1. GaTlCl4 in P21/m: r2SCAN+rVV10 unit cell volume 366.0 Å³, number of formula units Z 2
2. SrAl2 in Imma: LDA unit cell volume 283.5 Å³, number of formula units Z 4, volume per atom 23.63 Å³
3. GaAu6Y in C2/m: r²SCAN unit cell volume 295.7 Å³, number of formula units Z 2
4. scheelite-type HfSiO4 in I41/a: r²SCAN unit cell volume (Z = 4) 230.9 Å³
5. LuIn3 in Pm-3m: MACE-MPA-0 (machine-learned potential) unit cell volume 97.20 Å³, number of atoms in the cell 4
6. Heusler Co2FeGe in Fm-3m: PBE+D3 unit cell volume (Z = 4) 183.0 Å³
7. TlCuSeO5H in P21/m: r2SCAN+U unit cell volume (18 atoms) 246.8 Å³, volume per atom 13.71 Å³
8. Ti2Y in R-3m: MACE-MPA-0 (machine-learned potential) unit cell volume (hexagonal axes) 190.4 Å³, number of atoms in the cell 9
9. GaCoMn2 in P4mm: HSE (remark: doubtful: it relaxed to a cell whose proportions differ from the given one's by over 8%) unit cell volume (4 atoms) 60.65 Å³
10. ZnPb2MgSe4 in I-4: PET-OMat-S (machine-learned potential) unit cell volume 514.4 Å³, number of atoms in the cell 16, volume per atom 32.15 Å³
11. Ba2Au6Tl3In3 in Pm: HISS unit cell volume 352.4 Å³, number of atoms in the cell 14
12. Zn5Rh6Sb in Immm: r²SCAN unit cell volume (24 atoms) 332.2 Å³